| crystal | symmetry | method | distance between the nearest ruthenium and gallium atoms [angstrom] | distance between the nearest vanadium and ruthenium atoms [angstrom] |
|---|---|---|---|---|
| VRu4Ga3 | I4/mmm | r2SCAN | 2.59 | 2.59 |